Calculated properties

ordered Zr₀.₅Ti₀.₅Co (Fm-3m) (spin-paired calculation) was studied in r2SCAN, where its formation energy equals -0.14 eV/atom.

CaPt (P6₃/mmc) was studied in PBEsol with the coupling to phonons, where its Sommerfeld coefficient γ equals 1.98 mJ/(mol K²).

LiSrSnSi (Cmcm) was studied in r2SCAN, where its density equals 4.23 g/cm³, its energy above competing phases equals 48 meV/atom, its cohesive energy equals 3.31 eV/atom and its states at Fermi level equals 0.33 per eV per atom.

Within r2SCAN+rVV10, Th3Pt2Cl2 (P-3m1) is found to have a density of 9.89 g/cm³, an energy above competing phases of 163 meV/atom, a cohesive energy of 6.34 eV/atom and a states at Fermi level of 0.63 per eV per atom.